Computed values

1. KZnAs (P-6m2): r²SCAN+rVV10 number of 4p electrons per arsenic atom in filled states 4.7, normalized first moment of the occupied As 4p projected density of states about the VBM -2.10 eV
2. Ba3SrF8 (I4/mmm): DFT (r2SCAN) number of 5p electrons per barium atom in filled states 5.9, normalized first moment of the occupied Ba 5p projected density of states about the VBM -8.08 eV, number of 2p electrons per fluorine atom in filled states 5.8, normalized first moment of the occupied F 2p projected density of states about the VBM -0.69 eV
3. ScNiRuZn (Pmmm): DFT (r2SCAN) number of 3d electrons per zinc atom in filled states 9.9, centre of gravity of the occupied Zn 3d states with respect to the Fermi energy -6.94 eV
4. Sc2TiPd9 (P4/mmm): DFT (r2SCAN) number of 3d electrons per scandium atom in filled states 1.7, centre of gravity of the occupied Sc 3d states with respect to the Fermi energy -2.58 eV, number of 3d electrons per titanium atom in filled states 2.6, centre of gravity of the occupied Ti 3d states with respect to the Fermi energy -2.48 eV, number of 4d electrons per palladium atom in filled states 9.3, centre of gravity of the occupied Pd 4d states with respect to the Fermi energy -2.86 eV
5. La$_2$Pd$_6$Si (R-3m, No. 166): DFT (r2SCAN) number of 5d electrons per lanthanum atom in filled states 2.0, centre of gravity of the occupied La 5d states with respect to the Fermi energy -3.24 eV, number of 4f electrons per lanthanum atom in filled states 0.2, centre of gravity of the occupied La 4f states with respect to the Fermi energy -2.85 eV, number of 4d electrons per palladium atom in filled states 9.3, centre of gravity of the occupied Pd 4d states with respect to the Fermi energy -3.45 eV
6. La3Mg2Ge4 (C2/m): DFT (r2SCAN) number of 5d electrons per lanthanum atom in filled states 2.2, centre of gravity of the occupied La 5d states with respect to the Fermi energy -2.31 eV, number of 4f electrons per lanthanum atom in filled states 0.2, centre of gravity of the occupied La 4f states with respect to the Fermi energy -1.66 eV, number of 4s electrons per germanium atom in filled states 1.4, centre of gravity of the occupied Ge 4s states with respect to the Fermi energy -8.50 eV
7. YNiP2 (P4/nmm): DFT (r2SCAN) number of 4d electrons per yttrium atom in filled states 2.2, number of 3d electrons per nickel atom in filled states 8.9, centre of gravity of the occupied Ni 3d states with respect to the Fermi energy -2.48 eV, number of 3p electrons per phosphorus atom in filled states 3.7, centre of gravity of the occupied P 3p states with respect to the Fermi energy -3.96 eV
8. La$_3$YIr$_8$ (R3m, No. 160): DFT (r2SCAN) number of 5d electrons per lanthanum atom in filled states 2.3, centre of gravity of the occupied La 5d states with respect to the Fermi energy -3.09 eV, number of 4f electrons per lanthanum atom in filled states 0.3, centre of gravity of the occupied La 4f states with respect to the Fermi energy -2.04 eV, number of 4d electrons per yttrium atom in filled states 2.0, centre of gravity of the occupied Y 4d states with respect to the Fermi energy -3.01 eV